Computed values

At the HSE06 + spin-orbit coupling level, holes in Ca3Si2O7 in P21/c shows a highest power factor over relaxation time (300 K) of 6.4 ×10¹⁰ W/(m K² s) and a highest power factor over relaxation time (600 K) of 8.0 ×10¹⁰ W/(m K² s).